formula & space group & functional & states at Fermi level with spin-orbit coupling [per eV per atom] \\
\hline
TaNb4Se2S2 & C2/m & r2SCAN meta-GGA & 0.45 \\
Mg2Pd4Pt2P & I4/mmm & r2SCAN meta-GGA & 0.40 \\
Ba3Ir4Ga4 & I-43m & r2SCAN meta-GGA & 0.60 \\
AgTeSe2 & Pmn21 & r²SCAN+rVV10 & 0.26 \\